Calculated properties

Formula & Space group & System & Functional & Remark & Result & measured \\
\hline
tetragonal LaZnIn$_3$ & I4mm, tetragonal & - & DFT-r2SCAN & - & reflectance at 450 nm 64 %; reflectance at 550 nm 61 %; reflectance at 633 nm 62 %; reflectance at 650 nm 62 % & - \\
interface between Cu$_3$Au(111) and ZnO(10−10) & - & - & r²SCAN+rVV10 & - & interface distance d$_{int}$ 2.11 Å & - \\
tetragonal PbTiO3 & P4mm & - & DFT-PBEsol & - & minimum optical phonon frequency ω$_{min}$ at the Γ point (imaginary modes negative) 93.50 cm-1; average high-frequency dielectric constant 6.990; polarization-averaged long-wavelength refractive index 2.644; birefringence (n$_e$ − n$_o$) -0.106 & electronic permittivity = 7 (300 K), refractive index = 2.75 (tetragonal, at 589 nm) \\
cubic TiPtSi & F-43m, cubic & - & r²SCAN+rVV10 & - & volume per atom 17 Å³/atom & - \\
CuTaF6 & I4/m & - & DFT-r2SCAN & - & volumetric mass density 4.61 g/cc; formation energy ΔE$_{cp}$ relative to the most competing phases 67 meV atom⁻¹; cohesive energy 5.04 eV atom⁻¹ & - \\
triclinic C$_{16}$H$_{16}$N$_2$O$_5$Zn & P-1, triclinic & - & r²SCAN+rVV10 & - & N 2p electron count per atom (filled states) 3.7; nitrogen 2p band centre (filled states only, valence band top at zero) -4.34 eV; H 1s electron count per atom (filled states) 0.7; hydrogen 1s band centre (filled states only, valence band top at zero) -5.30 eV; Zn 3d electron count per atom (filled states) 9.9; zinc 3d band centre (filled states only, valence band top at zero) -4.14 eV & - \\
Ti8CO3 & C2/m & - & DFT-r2SCAN & - & elastic stiffness C11 394 GPa; elastic stiffness C12 97.2 GPa; elastic stiffness C13 98.3 GPa; elastic stiffness C22 379 GPa; elastic stiffness C23 76.5 GPa; elastic stiffness C33 384 GPa & - \\
Zr2NiRuSb2 & I-42d & electrons & HSE06 with spin–orbit coupling & - & S (600 K, doping 1e+18 cm⁻³) -591 μV/K; S (600 K, doping 1e+19 cm⁻³) -394 μV/K; S (600 K, doping 1e+20 cm⁻³) -206 μV/K; S (600 K, doping 1e+21 cm⁻³) -68 μV/K & - \\
monoclinic TiPoO$_4$ & C2/c, monoclinic & - & r²SCANh & - & calculated smallest direct band-gap energy E$_g$,dir 3.63 eV; volumetric mass density 7.56 g/cc & - \\
rhombohedral Ca$_2$NAt & R-3m, rhombohedral & - & DFT-r2SCAN & - & E(VB) − E(VB−1) 0.00 eV & - \\
diamond cubic elemental silicon & Fd-3m, cubic & complex of a native Si interstitial and substitutional Te ($\mathrm{Si_{i}}$–$\mathrm{Te_{Si}}$) & DFT-HSE06 & the host may rearrange around Te_Si–Si_i(0) & binding energy of the complex (positive if bound) for ($\mathrm{Te_{Si}}$-$\mathrm{Si_{i}}$) (q = 0) from $\mathrm{Te_{Si}}$ (q = 0) + $\mathrm{Si_{i}}$ (q = 0) 2.29 eV & - \\
alpha-quartz-type gallium(III) arsenate & - & at 600 kelvin & DFT-r2SCAN & - & κ$_{ph}$ ∥ a 1.6 W/(m K); lattice contribution to the b-axis thermal conductivity 1.6 W/(m K); c-axis lattice thermal conductivity 2.8 W/(m K) & - \\